Ba4TeSe2S (Imma), (001) surface, ending in Ba2SeS over Ba2TeSe, from the bulk band edges by r2SCAN+rVV10 → CBM depth below vacuum 2.1 eV